Mg3HfB4 (P-6m2, no. 187) by PBEsol, with faces that a learned potential relaxed and DFT didn't → energy of formation of a 5 nm nanocrystal based on surface slabs optimised with an ML potential instead of DFT -0.263 eV/atom